r2SCAN run on lanthanum rhodium tin arsenide La2Rh4SnAs3 (space group P-4m2) finished: ρλ product along the least favorable axis = 23.0 ×10⁻¹⁶ Ω m²
r2SCAN run on intermetallic MnNi2Cu (space group P4/mmm) finished: ρλ product along the least favorable axis = 11.7 ×10⁻¹⁶ Ω m², transport spin polarization = 72 %
r2SCAN run on intermetallic SrMg3Rh (space group P2_1/m) finished: ρλ product along the least favorable axis = 24.1 ×10⁻¹⁶ Ω m²
r2SCAN run on manganese titanium telluride Mn2TiTe4 (space group C2/m) finished: ρλ product along the least favorable axis = 53.1 ×10⁻¹⁶ Ω m², transport spin polarization = 100 %
r2SCAN run on intermetallic Ag3GaAl2 (space group Pmmn) finished: ρλ product along the least favorable axis = 16.7 ×10⁻¹⁶ Ω m²
r2SCAN run on manganese cobalt germanide Mn3Co4Ge6 (space group Cmm2) finished: ρλ product along the least favorable axis = 55.1 ×10⁻¹⁶ Ω m², transport spin polarization = 38 %
r²SCAN+rVV10 run on La10Sb3Se7 (space group C2/m) finished: ρλ product along the least favorable axis = 21.0 ×10⁻¹⁶ Ω m²
r2SCAN run on ScBe5 (space group P6/mmm) finished: ρλ product along the least favorable axis = 12.4 ×10⁻¹⁶ Ω m²
r²SCAN+rVV10 run on Ba2IrGa (space group R3m) finished: ρλ product along the least favorable axis = 53.3 ×10⁻¹⁶ Ω m², transport spin polarization = 0.0 %
r2SCAN run on intermetallic Ta4NbCr (space group P4/mmm) finished: ρλ product along the least favorable axis = 14.0 ×10⁻¹⁶ Ω m², transport spin polarization = -6 %
r2SCAN run on intermetallic ScNiPtZn (space group I-4m2) finished: ρλ product along the least favorable axis = 28.4 ×10⁻¹⁶ Ω m²
r²SCAN+rVV10 run on ClPt2Te4 (space group R-3m) finished: ρλ product along the least favorable axis = 55.5 ×10⁻¹⁶ Ω m²
r2SCAN run on zirconium niobium silicide ZrNbSi2 (space group Pmc2_1) finished: ρλ product along the least favorable axis = 20.0 ×10⁻¹⁶ Ω m²
r2SCAN run on strontium gold zinc germanide Sr2AuZn3Ge4 (space group P-4m2) finished: ρλ product along the least favorable axis = 28.0 ×10⁻¹⁶ Ω m²
r2SCAN run on yttrium platinum aluminum germanide YPtAl4Ge2 (space group R-3m) finished: ρλ product along the least favorable axis = 71.9 ×10⁻¹⁶ Ω m²
r2SCAN run on intermetallic Mg2Ni2In (space group Immm) finished: ρλ product along the least favorable axis = 19.7 ×10⁻¹⁶ Ω m²